Simulation summary

According to r2SCAN+rVV10, Ti4N5 (space group I4/m) has a cell volume V (18 atoms) of 182.0 Å³.
According to DFT-HSE06, Mg3InV16O36 (space group P1) has a unit cell volume of 656.9 Å³, a number of atoms in the cell of 56 and a volume per atom of 11.73 Å³.
At the DFT (LDA) level, MnTe (space group Fm-3m) (remark: not the ground state) shows a cell volume of 174.6 Å³ and a number of formula units Z of 4.
At the DFT-r2SCAN level, CaMgPH (space group P3m1) shows a unit-cell volume of 75.68 Å³ and a number of atoms in the cell of 4.
According to r2SCAN+rVV10, CaAgBiSe3 (space group P21/m) has a unit-cell volume of 306.1 Å³ and a number of formula units Z of 2.
According to DFT-r2SCAN, Mg2Zr5O12 (space group P-1) has a unit cell volume (19 atoms) of 222.3 Å³.
At the DFT-r2SCAN level, rock-salt BaO shows a cell volume V (8 atoms) of 170.2 Å³.
According to DFT-r2SCAN, inverse perovskite Ba3PbO (space group Pm-3m) has a unit cell volume (5 atoms) of 168.8 Å³ and a volume per atom of 33.77 Å³.